Calculated properties

## UCo5 [No. 166]
DFT (r2SCAN) results
ε2 at 3 eV excluding the intraband (Drude) term: 20
ε2 at 5 eV excluding the intraband (Drude) term: 8.6

## Zn5Ga2Al [No. 55]
DFT (r2SCAN) results
ε2 at 0.5 eV excluding the intraband (Drude) term: 116
ε2 at 0.75 eV excluding the intraband (Drude) term: 58
ε2 at 1 eV excluding the intraband (Drude) term: 29
ε2 at 1.25 eV excluding the intraband (Drude) term: 16
ε2 at 1.5 eV excluding the intraband (Drude) term: 13
ε2 at 2 eV excluding the intraband (Drude) term: 29

## BaSn2 [No. 164]
DFT (r2SCAN) results
ε2 at 0.5 eV excluding the intraband (Drude) term: 16
ε2 at 0.75 eV excluding the intraband (Drude) term: 13
ε2 at 1 eV excluding the intraband (Drude) term: 11
ε2 at 1.25 eV excluding the intraband (Drude) term: 10
ε2 at 1.5 eV excluding the intraband (Drude) term: 16
ε2 at 2 eV excluding the intraband (Drude) term: 19

## Sc2PtAu [No. 123]
DFT (r2SCAN) results
ε2 at 0.5 eV excluding the intraband (Drude) term: 32
ε2 at 0.75 eV excluding the intraband (Drude) term: 12
ε2 at 1 eV excluding the intraband (Drude) term: 8.0
ε2 at 1.25 eV excluding the intraband (Drude) term: 6.5
ε2 at 1.5 eV excluding the intraband (Drude) term: 5.6
ε2 at 2 eV excluding the intraband (Drude) term: 4.6

## ScNi8P2 [C2/m]
DFT (r2SCAN) results
ε2 at 3 eV excluding the intraband (Drude) term: 10
ε2 at 5 eV excluding the intraband (Drude) term: 6.0

## BiGaAsO6 [No. 163]
DFT (r2SCAN) results
ε2 at 0.5 eV excluding the intraband (Drude) term: 0.07
ε2 at 0.75 eV excluding the intraband (Drude) term: 0.03
ε2 at 1 eV excluding the intraband (Drude) term: 0.25
ε2 at 1.25 eV excluding the intraband (Drude) term: 1.7
ε2 at 1.5 eV excluding the intraband (Drude) term: 2.9
ε2 at 2 eV excluding the intraband (Drude) term: 2.9

## LaMgNi2 [No. 194]
DFT (r2SCAN) results
ε2 at 0.5 eV excluding the intraband (Drude) term: 82
ε2 at 0.75 eV excluding the intraband (Drude) term: 40
ε2 at 1 eV excluding the intraband (Drude) term: 22
ε2 at 1.25 eV excluding the intraband (Drude) term: 21
ε2 at 1.5 eV excluding the intraband (Drude) term: 21
ε2 at 2 eV excluding the intraband (Drude) term: 21

## Sc2Ni2Zn3 [No. 12]
DFT (r2SCAN) results
ε2 at 3 eV excluding the intraband (Drude) term: 13
ε2 at 5 eV excluding the intraband (Drude) term: 6.9